DFT results

crystal & symmetry & method & result \\
\hline
LaNi2GeAs & P4/nmm & r²SCAN & volume of the conventional unit cell 168.9 Å³; number of atoms in the cell 10 \\
CaAl$_{2}$Si$_{2}$O$_{8}$ & P$\bar{3}$ & rigid-ion Morse (force field) & volume of the conventional unit cell (Z = 1) 161.5 Å³; volume per atom 12.42 Å³ \\
β-MoSi$_{2}$ & - & r²SCAN & unit cell volume (9 atoms) 119.7 Å³; volume per atom 13.30 Å³ \\
ZnB4Ge & Pmmm & MACE-MPA-0 (machine-learned potential) & volume of the conventional unit cell (Z = 1) 59.51 Å³ \\
Mg$_{2}$LiCd$_{3}$Cu$_{2}$ intermetallic & C222 & PBEsol & volume of the unit cell 270.0 Å³; number of atoms in the cell 16; volume per atom 16.88 Å³ \\
cesium neodymium selenide CsNdSe$_{2}$ & R$\bar{3}$m & PBEsol & conventional cell volume (hexagonal axes, Z = 3) 398.5 Å³; volume per atom 33.20 Å³ \\
SrHOBr & P6$_{3}$mc & HSE06 & volume of the unit cell (Z = 2) 162.9 Å³ \\
ordered Cd$_{0.2}$Hg$_{0.6}$Zn$_{0.2}$Te & R3m & LDA & cell volume (hexagonal axes, 30 atoms) 975.9 Å³; volume per atom 32.53 Å³ \\
BaCaAu2P2 & C2/m & PET-OMAD-S (machine-learned potential) & volume of the unit cell 269.2 Å³; number of formula units Z 2 \\
3C-SiC & - & RPBE & volume of the unit cell (8 atoms) 85.07 Å³ \\
ordered Co$_{3}$Ge$_{0.5}$Si$_{0.5}$ & P4/mmm & r²SCAN & unit cell volume (8 atoms) 87.92 Å³; volume per atom 10.99 Å³ \\
CaZn$_{2}$In intermetallic & Fm$\bar{3}$m & WC & volume of the unit cell 317.0 Å³; number of atoms in the cell 16 \\
Zr4Au4Al3Ga & P-43m & r²SCAN & volume of the conventional unit cell 248.3 Å³; number of formula units Z 1 \\
copper protactinium fluoride Cu$_{2}$PaF$_{8}$ & I$\bar{4}$2m & r²SCAN & unit cell volume (22 atoms) 281.8 Å³; volume per atom 12.81 Å³ \\
lead tin oxide PbSnO$_{3}$ & R$\bar{3}$ & HSE06+D3 & unit-cell volume (hexagonal axes, Z = 6) 483.9 Å³ \\
zinc-blende SnC & F-43m & r²SCAN & cell volume V 129.5 Å³; number of atoms in the cell 8 \\